DFT results

We ran DFT (r2SCAN) on Ni2IrCu2Zn2 (C2/m) and found that its orbital-resolved DOS at EF for Ni 3d (eV⁻¹ per Ni atom) is 0.78, its orbital-resolved DOS at EF for Ir 5d (eV⁻¹ per Ir atom) is 0.94, its orbital-resolved DOS at EF for Cu 3d (eV⁻¹ per Cu atom) is 0.11 and its orbital-resolved DOS at EF for Zn 3d (eV⁻¹ per Zn atom) is 0.013. When HfV(PO4)3 (R3c) is calculated with r2SCAN shifted to the HSE06 gap, the theoretical absorption onset energy minus bandgap is 0.03 eV, the optical absorption edge at 10 μm⁻¹ (direct transitions only) is 2.90 eV, the α at 589 nm (direct transitions only) is 0.00 per μm and the maximum theoretical PV efficiency for a 0.5-micrometer-thick absorber (direct absorption only) is 9.2 %. We ran DFT (PBEsol) on SrCu2SiS4 (I-42m) (biaxial ε∥ = +3.6%, (001) plane) and found that its atomic volume is 19.3 A^3/atom. We ran DFT (r2SCAN) on Ba4O3F (Pm-3m) and found that its ε2 at 3 eV excluding the intraband (Drude) term is 0.03 and its ε2 at 5 eV excluding the intraband (Drude) term is 1.3. We ran r2SCAN+U on NiGeO3 (R-3) and found that its density of states effective mass for electrons is 0.32 m0, its conduction band effective density of states Nc at 300 K is 4.6e+18 per cm³, its splitting between the lowest CB and the next like-spin CB is 0.57 eV, its hole effective mass is 7.4 m0, its density of states effective mass of holes is 14 m0 and its effective valence band density of states (300 K) is 1.4e+21 per cm³. We ran N12 on ordered Cs0.5K0.5TlO (Cm) and found that its heat of formation is -0.87 eV/atom. We ran r2SCAN with HSE06 band edges on the Sr_i defect in SrTeO4 (Pbcn) (under the most favorable growth conditions for the defect) (remark: further charges may be stable) and found that its E_form (EF at midgap) is 1.56 eV. When SrCaSn (P63/mmc) is calculated with DFT (r2SCAN), the worst-axis ρ0λ is 154 ×10⁻¹⁶ Ω m².